First-principles data

HSE06 gives Co₂Ni₂Ti₃Zn (space group Cm) (remark: another spin order may be lower) a total spin moment of 4.0 μB per formula unit.